tetragonal urea (CH4N2O) (at a pressure of 2 GPa) was studied in GLLB-SC, where its hole conductivity effective mass (directional harmonic mean) equals 5.161 m_0.
Within HSE06 hybrid DFT, Mn at the Si position in amorphous Si40N40O20 (mean of the individual site values) (remark: this method failed its lab check in oxides; a learned potential made the glass) is found to have a (0/+1) charge transition level above the VBM of 0.46 eV, a (0/+1) charge transition level below the CBM of 4.22 eV, a (−1/0) charge transition level above the VBM of 1.52 eV, a (−1/0) charge transition level below the CBM of 3.16 eV, a (−2/−1) charge transition level above the VBM of 3.25 eV and a (−2/−1) charge transition level below the CBM of 1.43 eV.
Within HSE06 with spin–orbit coupling, electrons in Mg5CdO6 (C2/m) is found to have a thermoelectric power at room temperature and a carrier density of 1e+18 cm⁻³ of -353 μV K⁻¹, a thermoelectric power at room temperature and a carrier density of 1e+19 cm⁻³ of -168 μV K⁻¹ and a thermoelectric power at room temperature and a carrier density of 1e+20 cm⁻³ of -47 μV K⁻¹.
Lu5Ga3 (No. 193) was studied in r2SCAN meta-GGA, where its reflectance dip wavelength equals 580 nm and its R at the reflectance dip equals 51 %.
A neutral Sc vacancy (site 2 of 2) in LaYSc6 (P-6m2) (24-atom cell) was studied in r2SCAN meta-GGA, where its average outward relaxation of the first-neighbor shell around the defect equals 0.009 angstrom and its largest atomic shift in the host crystal equals 0.359 angstrom.
CoZn2Sn (No. 136) was studied in r2SCAN+rVV10, where its net magnetization equals 0.00 μB/atom.
Within r2SCAN+rVV10, Sr2InN (No. 63) is found to have an EFG Vzz (In) of 15.0 ×10²¹ V/m², an electric field gradient asymmetry η at the indium nucleus of 0.32, a magnitude of CQ(In) of 281 MHz, a highest-frequency In NQR line of 46.4 MHz, an EFG Vzz (N) of 1.25 ×10²¹ V/m² and an electric field gradient asymmetry η at the nitrogen nucleus of 0.74.
The (100) face of CaTe3 (No. 113) was studied in r2SCAN meta-GGA, where its VBM depth below vacuum equals 5.54 eV.
Within r2SCAN meta-GGA, La2ScIn2 (C2/m) is found to have a calculated band-gap energy of 0.00 eV.
Ti4PN2 (No. 63) was studied in r2SCAN meta-GGA, where its plasma energy equals 2.85 eV, its rms electron group velocity at EF equals 2.38 ×10⁵ m/s, its product of resistivity and mean free path equals 16.9 ×10⁻¹⁶ Ω m², its minimum plasma frequency equals 2.17 eV, its highest plasma frequency ωp in any direction equals 3.41 eV and its resistivity × MFP along the best axis equals 11.8 ×10⁻¹⁶ Ω m².
Within r2SCAN meta-GGA, MgHf3Pd12 (No. 123) is found to have a N_5d(EF) of Hf in states/(eV·Hf atom) of 0.31 and a N_4d(EF) of Pd in states/(eV·Pd atom) of 0.18.
Sc6MgAg5 (Immm) was studied in r2SCAN meta-GGA, where its bulk elastic modulus equals 81 GPa.
Th2AlH4 (I4/mcm) was studied in HSE06 with spin–orbit coupling, where its intrinsic Seebeck coefficient at room temperature with DOS scattering equals 1 μV K⁻¹, its intrinsic Seebeck coefficient at 600 K with DOS scattering equals 2 μV K⁻¹ and its intrinsic Seebeck coefficient at 900 K with DOS scattering equals 5 μV K⁻¹.
Within GW (G0W0 from r2SCAN), KRbLaYS4 (No. 10) is found to have a calculated band-gap energy of 3.89 eV.
Within PET-OMat-S (machine-learned potential), beta-zirconium monosilicide (No. 63) (uniaxial strain ∥ [010]: +1.2%) is found to have a lowest ω_opt(Γ) (< 0 if imaginary) of 151.5 cm^-1.
Within r2SCAN meta-GGA, AgZn4Al (C2/c) is found to have an elastic modulus c11 of 205 GPa, an elastic modulus c12 of 55.0 GPa, an elastic modulus c13 of 68.0 GPa, an elastic modulus c22 of 55.0 GPa, an elastic modulus c23 of 56.6 GPa and an elastic modulus c33 of 142 GPa.
Pd5Ni4 (No. 71) (ferromagnetic) was studied in DFT (PBEsol), where its mean density of states in a window of roughly ±0.4 eV centred on EF equals 1.477 states/eV per atom, its spin polarization near EF equals -55.59 % and its maximum spin magnetic moment on a single atom equals 0.799 μB.
Within r2SCAN meta-GGA, In4AsPSb2 (Cm) is found to have a lattice constant a of 14.70 angstrom, a cell parameter along the b axis of 4.442 angstrom, a c-axis length of 7.697 angstrom, a ρ_calc of 5.429 g/cm^3, a nearest-neighbor distance averaged over all atoms of 2.652 angstrom and a conventional unit cell angle β of 100.1 deg.
Within r2SCAN+U, manganese(III) arsenate (No. 62) is found to have an E_hull of 36 meV/atom and a ρ_calc of 4.27 g/cm^3.
Within r2SCAN meta-GGA, La3Ni2As2N3 (No. 139) is found to have an Im ε_inter at ħω = 3 eV of 9.1 and an Im ε_inter at ħω = 5 eV of 6.3.
Y3ScC2Se2 (No. 156) was studied in r2SCAN meta-GGA, where its E_hull equals 32 meV/atom, its cohesive energy (E_coh) equals 5.96 eV/atom and its ρ_calc equals 5.30 g/cm^3.
Within r2SCAN meta-GGA, Pd3Pt2Sn2 (No. 12) is found to have an EFG Vzz (Sn) of 8.38 ×10²¹ V/m² and an electric field gradient asymmetry η at the tin nucleus of 0.09.
Holes in Ru2Ge3 (Pbcn) was studied in HSE06 hybrid DFT, where its highest power factor normalised by the relaxation time at room temperature equals 2.3 ×10¹⁰ W/(m K² s), its highest power factor normalised by the relaxation time at 600 K equals 6.4 ×10¹⁰ W/(m K² s) and its highest power factor normalised by the relaxation time at 900 K equals 11 ×10¹⁰ W/(m K² s).
The (221) surface of ScPd (Pm-3m) was studied in r2SCAN meta-GGA, where its surface energy γ equals 1.45 J/m².